{"compound": "Sc4Zn2InGa", "space_group": "R-3m", "system": "(10-11) surface, ending in half a plane of In over Sc", "method": "DFT (r2SCAN)", "surface energy per unit area [J/m^2]": 1.48}
{"compound": "HgCd4Te5", "space_group": "R3m", "system": "holes", "method": "r2SCAN + SOC", "remark": "The undoped crystal's own electrons and holes change the coefficient by 10 μV/K or more up to 10¹⁸ per cm³ at 600 K and up to 10¹⁹ at 900 K, and the second set's often at heavier doping and lower temperature too. Those values, of which some even have their sign reversed, hang on the gap, and on giving electrons and holes the same relaxation time. r2SCAN usually makes a gap too narrow. HSE06 gives these bands a gap of 0.75 eV", "Seebeck coefficient α for a doping density of 1e+18/cm³ at 600 K [μV/K]": 394, "Seebeck coefficient α for a doping density of 1e+19/cm³ at 600 K [μV/K]": 311, "Seebeck coefficient α for a doping density of 1e+20/cm³ at 600 K [μV/K]": 140, "Seebeck coefficient α for a doping density of 1e+21/cm³ at 600 K [μV/K]": 58}
{"compound": "hafnium tin carbide MAX phase", "space_group": "No. 194", "method": "DFT (r2SCAN)", "formation enthalpy [eV per atom]": -0.84}
{"compound": "CoBeSbS2", "space_group": "No. 29", "method": "r2SCAN+rVV10", "rigidity modulus [GPa]": 84, "tensile modulus [GPa]": 201}
{"compound": "InBa2AsO", "space_group": "No. 11", "method": "r2SCAN+rVV10", "effective hole mass 6° away from the [101] direction [m₀]": 1.1, "mh* (∥ b) [m₀]": 1.5, "effective mass of holes at 21° to the a-axis [m₀]": 3.3}
{"compound": "wurtsalt ZrZnN2", "system": "holes", "method": "HSE06 + SOC", "(PF/τ)_max (300 K) [×10¹⁰ W/(m K² s)]": 8.9, "(PF/τ)_max (600 K) [×10¹⁰ W/(m K² s)]": 32, "(PF/τ)_max (900 K) [×10¹⁰ W/(m K² s)]": 69}
{"compound": "ditantalum boride", "space_group": "No. 140", "method": "DFT (r2SCAN)", "unscreened plasma frequency [eV]": 4.60, "rms Fermi velocity ⟨v_F²⟩^(1/2) [×10⁵ m/s]": 5.02, "λ × ρ0 [×10⁻¹⁶ Ω m²]": 12.4, "minimum plasma energy ħω_p [eV]": 3.68, "maximum plasma frequency [eV]": 6.03, "resistivity × MFP along the best axis [×10⁻¹⁶ Ω m²]": 7.56}
{"compound": "C8H24Cl2N2Si4", "space_group": "No. 14", "method": "r2SCAN+rVV10", "2p-projected electron count per C site in the occupied bands": 3.7, "centroid of the occupied C 2p PDOS (E_VBM = 0) [eV]": -3.56, "3p-projected electron count per Cl site in the occupied bands": 5.4, "centroid of the occupied Cl 3p PDOS (E_VBM = 0) [eV]": -2.07}
{"compound": "InSr3", "space_group": "No. 123", "method": "r2SCAN+rVV10", "mean atomic volume [Å^3/atom]": 44.2}
{"compound": "ZnRh2Ca3", "space_group": "No. 167", "method": "DFT (r2SCAN)", "zz component of the Ca electric-field-gradient tensor in its principal axis system [×10²¹ V/m²]": 2.76, "electric field gradient asymmetry η at the calcium nucleus": 0.16, "Ca NQCC (absolute value) [MHz]": 2.72, "maximum calcium nuclear quadrupole resonance (NQR) frequency [MHz]": 0.581, "zz component of the Rh electric-field-gradient tensor in its principal axis system [×10²¹ V/m²]": -5.54, "electric field gradient asymmetry η at the rhodium nucleus": 0.00}
{"compound": "Re4Si7", "space_group": "Cm", "system": "electrons", "method": "r2SCAN + SOC", "remark": "The undoped crystal's own electrons and holes change the coefficient by 10 μV/K or more up to 10²⁰ per cm³ at 300 K, up to 10²⁰ at 600 K and up to 10²⁰ at 900 K, and the second set's often at heavier doping and lower temperature too. Those values, of which some even have their sign reversed, hang on the overlap, and on giving electrons and holes the same relaxation time. HSE06 gives these bands a gap of 0.25 eV", "Seebeck coefficient α for a doping density of 1e+18/cm³ at 600 K [μV/K]": 2, "Seebeck coefficient α for a doping density of 1e+19/cm³ at 600 K [μV/K]": -8, "Seebeck coefficient α for a doping density of 1e+20/cm³ at 600 K [μV/K]": -92, "Seebeck coefficient α for a doping density of 1e+21/cm³ at 600 K [μV/K]": -72}
{"compound": "magnesium cyanamide", "space_group": "No. 166", "method": "hybrid DFT (HSE06)", "optical permittivity ε_opt": 3.20, "optical refractive index": 1.79, "optical birefringence": 0.509, "sub-bandgap reflectance": 0.080, "electronic polarizability αe [Å³ per formula unit]": 4.39}
{"compound": "BaLi4P2", "space_group": "No. 166", "method": "DFT (PBEsol)", "formation enthalpy [eV per atom]": -0.83}
{"compound": "C7H5F2NO2", "space_group": "P212121", "method": "r2SCAN+rVV10", "zz component of the N electric-field-gradient tensor in its principal axis system [×10²¹ V/m²]": -10.7, "electric field gradient asymmetry η at the nitrogen nucleus": 0.98, "N NQCC (absolute value) [MHz]": 5.29, "maximum nitrogen nuclear quadrupole resonance (NQR) frequency [MHz]": 5.26}
{"compound": "CuAg3Co3Ni", "space_group": "No. 115", "method": "PBEsol+DMFT", "highest long-lived on-site d-electron moment in the paramagnetic (PM) phase [μB]": 1.553, "largest instantaneous d-electron local moment [μB]": 1.821, "quasiparticle mass enhancement": 7.199}
{"compound": "WAg2Se4", "space_group": "No. 121", "system": "ultrathin sheet, 2 layers thick", "method": "r2SCAN+rVV10", "cleaving energy [J/m^2]": 0.33}